Simulation summary

| Formula | Space group | Case | Method | Remark | Result |
|---|---|---|---|---|---|
| orthorhombic CaTaNbO6 | Pna21 | - | r2SCAN | - | density 6.10 g/cm³; ΔE vs. competing phases 3 meV atom⁻¹; E_coh 6.93 eV per atom |
| monoclinic NiRh5In6 | P2/m | - | r2SCAN | - | occupation n_5p per In atom 2.0; centroid of the occupied In 5p PDOS (EF = 0) -4.19 eV |
| tetragonal ZrO2 (001) on a tetragonal Ba3In2O6 (001) substrate | - | - | r2SCAN+rVV10 | - | work of separation 1.14 J/m^2; shortest film–substrate distance 1.90 angstrom; interface dipole potential step ΔV 2.39 eV |
| orthorhombic K4Zn2GeSi | Amm2 | - | HSE06 | - | computed band gap Eg 0.74 eV |
| rhombohedral NaAgCaPbCl6 | R3 | - | PBEsol | - | ΔHf -1.54 eV per atom |
| C14H12Cl2Cu2N6 | C2/c | - | r2SCAN+rVV10 | - | DOS effective mass md* of the conduction band 5.4 m_0; Nc at 300 K 3.2e+20 per cm³; energy of the next conduction band above the lowest one 0.04 eV; hole effective mass mp* 38 m_0; mdh* 23 m_0; effective density of states at the valence band edge at 300 K 2.7e+21 per cm³ |
| Fm-3m HoTe(100) on I-4 ZnIn2Te4(100), fit 3 | - | - | r2SCAN+rVV10 | - | shortest film–substrate distance 3.09 angstrom; interface dipole potential step ΔV -1.26 eV |
| rhombohedral Sr3Ce(CO3)3(PO4) | R3m | - | r2SCAN+U | - | ΔHf -2.78 eV per atom |
| hexagonal LaPtAs | P63/mmc | substitutional zinc impurity at the arsenic site (Zn(As)), 1 in 12 | r2SCAN | - | lattice parameter a 4.392 angstrom; c-axis lattice parameter 16.18 angstrom; avg. dopant–NN distance (3 neighbors) 2.495 angstrom; volumetric strain based on volume per atom -0.019 % |
| tetragonal ordered AlSb0.5As0.5 | P-4m2 | - | r2SCAN | - | temperature derivative of the conduction band minimum energy at 300 K without thermal expansion -0.14 meV/K; zero-point renormalization of the conduction band minimum at fixed lattice parameters -26 meV; fixed-lattice ΔE_CBM(300 K) -55 meV |
| orthorhombic Zn2BeO3 | Imm2 | beryllium vacancy (V(Be)), in the growth that favours it most | r2SCAN with HSE06 band edges | - | E_f(q = -1, EF = E_VBM) 4.94 eV; E_f(q = -2, EF = E_VBM) 6.79 eV |
| rhombohedral Y3InO6 | R-3 | - | r2SCAN | - | root mean square atomic displacement (Y, ∥ c, 298 K) 0.067 angstrom; Y RMS displacement ⊥ c at 298 K 0.062 angstrom; root mean square atomic displacement (In, ∥ c, 298 K) 0.067 angstrom; In RMS displacement ⊥ c at 298 K 0.062 angstrom; root mean square atomic displacement (O, ∥ c, 298 K) 0.082 angstrom; O RMS displacement ⊥ c at 298 K 0.075 angstrom |
| rhombohedral K3Ca3IO8 | R-3m | - | r2SCAN shifted to the HSE06 gap | - | refractive index perpendicular to the c axis at 589 nm 1.73; refractive index nc at 589 nm 1.71 |
| orthorhombic La3FeO6 | Cmc21 | at 300 K | r2SCAN+U | - | size of cubic forces relative to harmonic forces in per cent for classical thermal motion 17; 100 × τ_4ph⁻¹/τ_total⁻¹ for heat-carrying modes 6; tunnelling contribution as a percentage of thermal conductivity 12 |
| monoclinic La6N3SeS2 | C2/m | - | r2SCAN | - | ΔHf -1.95 eV per atom |
| tetragonal Tl5AuO2Se | P4/mmm | - | PBEsol | doubtful: two programs disagree under PBEsol | ΔHf -0.25 eV per atom |
| orthorhombic Cu2MgIn2S5 | C2221 | (101) surface | r2SCAN+rVV10 | - | surface ionization potential (IP) 5.28 eV |
| Y2Ni3RhSi4 | P-4m2 | - | r2SCAN | - | shear modulus G 82.8 GPa; Young's modulus of elasticity 211 GPa; Poisson's ratio (μ) 0.27; density 6.31 g/cm³; bulk modulus (K) 156 GPa; universal anisotropy 0.25 |
| MgCdSi2P4 | I-4 | - | r2SCAN | - | Mg phonon band center 248 1/cm; Cd phonon band center 100 1/cm; Si phonon band center 351 1/cm; P phonon band center 299 1/cm |
| trigonal Ba6PdAs | P-31c | - | r2SCAN | - | Vzz(Ba) -13.9 ×10²¹ V/m²; Ba-site field-gradient asymmetry parameter 0.19; magnitude of the Ba quadrupole coupling constant 79.4 MHz; highest nuclear quadrupole resonance frequency of barium 39.9 MHz; Vzz(As) -0.76 ×10²¹ V/m²; As-site field-gradient asymmetry parameter 0.00 |
| rhombohedral Ca3CoIrO6 | R-3c | - | r2SCAN | - | magnetic moment 0.00 μ_B/atom |
| M'-type gadolinium orthotantalate | - | - | r2SCAN+rVV10 | - | K0 165 GPa |
| orthorhombic Sn2GeSe3 | Immm | - | r2SCAN+rVV10 | - | elastic constant C44 16.5 GPa; elastic constant C55 73.4 GPa; elastic constant C66 22.2 GPa |
| tetragonal CuRhPt2Al4 | P4mm | - | PBEsol | - | wavenumber of the lowest-lying optical phonon at the Brillouin zone centre (negative if imaginary) 65.68 1/cm |